Computed values

We ran r²SCAN on TaNb2N3 [Cm] and found that its unit cell volume (Z = 2) is 130.2 Å³ and its volume per atom is 10.85 Å³.
We ran MACE-MPA-0 (machine-learned potential) on Ag1 Au2 Cd3 Y3 [#189] and found that its unit cell volume (9 atoms) is 209.6 Å³.
When Ga1 In2 N4 Sc1 [#156] is calculated with LDA, the unit cell volume is 111.1 Å³ and the number of formula units Z is 1.
We ran Hartree-Fock+SOC on Mg2 Pb2 S1 Se1 Te2 [#38] (remark: doubtful: it relaxed to a cell whose proportions differ from the given one's by over 8%) and found that its unit cell volume is 547.6 Å³, its number of formula units Z is 2 and its volume per atom is 34.23 Å³.
We ran r²SCAN on Ge3 Hf3 N8 [#166] and found that its unit cell volume (hexagonal axes, 42 atoms) is 491.6 Å³.
When Cu1 Mg2 [#164] is calculated with LDA, the unit cell volume (Z = 2) is 103.6 Å³ and the volume per atom is 17.27 Å³.
We ran PBEsol on Ge2 Si1 [#156] and found that its unit cell volume (Z = 2) is 130.4 Å³.
We ran optPBE-vdW on sodium bismuth titanate [#15] and found that its unit cell volume is 634.2 Å³ and its number of atoms in the cell is 40.
We ran MACE-MPA-0 (machine-learned potential) on Cu3 Fe2 Ni3 Pt2 [#6] and found that its unit cell volume (10 atoms) is 127.6 Å³.
When HfFeCu2 [Fm-3m] is calculated with r²SCAN, the unit cell volume (Z = 4) is 228.8 Å³.
When Mg2GeO4 [Fd-3m] is calculated with r²SCAN, the unit cell volume is 561.1 Å³ and the number of atoms in the cell is 56.
We ran r²SCAN on Al1 O5 Ru1 Sr1 [#15] and found that its unit cell volume (32 atoms) is 403.8 Å³.